First-principles data

Crystal & Symmetry & Functional & Result \\
\hline
monoclinic Ge2SeTe & Cm & DFT (PBEsol) & conventional cell volume (8 atoms) 192.1 Å³ \\
cubic In2O & Pn-3m & DFT (PBE) & conventional cell volume 134.4 Å³; number of formula units Z 2 \\
hexagonal SiTa & P6_3/mmc & DFT (LDA) & conventional cell volume (Z = 2) 80.27 Å³ \\
trigonal Be2N3Nb & P-3m1 & DFT (r2SCAN) & conventional cell volume 55.38 Å³; number of formula units Z 1; volume per atom 9.230 Å³ \\